1. ZB gallium(III) arsenide, point defect Sn$_\text{Ga}$: HSE06 (remark: shallow levels aren't counted) charge state stable across the entire band gap 1 e
2. zinc blende boron monoarsenide, C$_\text{As}$–Si$_\text{As}$ complex: HSE06 (remark: shallow levels aren't counted) charge state stable across the entire band gap -2 e